DFT results

Crystal  Symmetry  Functional  Remark  Result
Sb5BP6  C2/m, monoclinic  AM05  -  cell volume (24 atoms) 512.0 Å³
Na2CdSiS4  I-4  HSEsol  -  cell volume (16 atoms) 379.0 Å³
Pb2NbSnO6  P4/mmm  PBE  -  cell volume 141.3 Å³; number of atoms in the cell 10; volume per atom 14.13 Å³
Co3Cu2  R-3m  PBEsol  -  cell volume (hexagonal axes) 161.5 Å³; number of atoms in the cell 15; volume per atom 10.77 Å³
Ge10SiC  Cm  GFN1-xTB (tight binding)  -  cell volume (24 atoms) 528.9 Å³
InIr2Sc  Fm-3m, cubic  TM  -  cell volume 262.1 Å³; number of atoms in the cell 16
Ni8GeSi7  Cm, monoclinic  SevenNet-0 (machine-learned potential)  -  cell volume 395.9 Å³; number of formula units Z 2; volume per atom 12.37 Å³
PdFe3Mn2  C2/m, monoclinic  PBEsol  doubtful  cell volume 136.4 Å³; number of atoms in the cell 12